Calculated properties

- orthorhombic SnTi₃: r²SCAN volume at 300 K 18.24 Å³/atom, density at 300 K 5.97 g/cm³, static bulk modulus 110 GPa, bulk modulus at 0 K 108 GPa, bulk modulus at 300 K 105 GPa, heat capacity at constant pressure at 300 K 96.8 J/(mol K) [expt.: SnTi3 (P63/mmc): density 6 g/cm³]
- Al₃O₇P [R3m]: r²SCAN, harmonic, at constant volume harmonic heat capacity at 298 K by r2SCAN 169 J/(mol K)
- NbTe₃ [Cmcm]: r²SCAN+D4, harmonic ratio of the lowest phonon gap's upper edge to its lower (1 if there is no gap) by r2SCAN 1.17, zero-point energy by r2SCAN 23.4 meV per atom, vibrational entropy at 298 K by r2SCAN 161.2 J/(mol K)
- lithium disilicate (Li2Si2O5) [Pbcn]: r²SCAN isochoric heat capacity (50 K) 12.6 J/(mol K), isochoric heat capacity (100 K) 42.3 J/(mol K), isochoric heat capacity (200 K) 102.6 J/(mol K), isochoric heat capacity (298 K) 141.3 J/(mol K), isochoric heat capacity (600 K) 193.5 J/(mol K), isochoric heat capacity (1000 K) 211.5 J/(mol K) [expt.: Li2Si2O5 (phase not stated): heat capacity 138.07 J/(mol K) (298.15 K)]
- Nb₃NiSe₆ [P6₃22]: r²SCAN energy above hull 6 meV/atom, cohesive energy 4.84 eV/atom, states at Fermi level 0.34 per eV per atom, unenhanced Sommerfeld coefficient 7.9 mJ/(mol K²), density 6.76 g/cm³
- In₂Ba₃ [C2/c]: r²SCAN energy above hull 0.0 meV/atom, cohesive energy 2.69 eV/atom, states at Fermi level 0.68 per eV per atom, unenhanced Sommerfeld coefficient 8.00 mJ/(mol K²), density 5.06 g/cm³
- Ru₂VTi₃Si₄ [Amm2], +3% uniaxial strain along [010], other dimensions held: PBEsol+DMFT electronic heat capacity coefficient γ 35.46 mJ/(mol K²)
- Zr6RhNi [Pm-3]: PBEsol+DMFT electronic heat capacity coefficient γ 22.104 mJ/(mol K²)
- RaSrSmCu3O6 [P4mm]: r²SCAN energy above hull 17 meV/atom, states at Fermi level 0.12 per eV per atom, unenhanced Sommerfeld coefficient 3.5 mJ/(mol K²), density 7.01 g/cm³, net moment without 4f moments 0.00 μB per formula unit
- Sc5Cu4Ga [P4/mmm]: r²SCAN energy above hull 10 meV/atom, cohesive energy 4.21 eV/atom, states at Fermi level 0.67 per eV per atom, unenhanced Sommerfeld coefficient 15.7 mJ/(mol K²), density 5.27 g/cm³
- Ir₃Hf₅Y₂ [Cmc2₁]: r²SCAN energy above hull 38 meV/atom, cohesive energy 6.86 eV/atom, states at Fermi level 0.80 per eV per atom, unenhanced Sommerfeld coefficient 18.8 mJ/(mol K²), density 12.73 g/cm³, formation energy with spin-orbit coupling -0.727 eV/atom
- Ba4PdSI2 [P2/m]: r²SCAN+rVV10 energy above hull 29 meV/atom, cohesive energy 3.97 eV/atom, states at Fermi level 0.51 per eV per atom, unenhanced Sommerfeld coefficient 9.68 mJ/(mol K²), density 5.06 g/cm³, formation energy with spin-orbit coupling -1.547 eV/atom